Calculated properties

When wurtzite CdTe [P63mc] is calculated with Stillinger-Weber (force field), the volume of the conventional unit cell (Z = 2) is 135.9 Å³ and the volume per atom is 33.98 Å³.
We ran r2SCAN on Ba5Ni5Bi [P-6m2] and found that its volume of the unit cell (Z = 1) is 312.3 Å³ and its volume per atom is 28.39 Å³.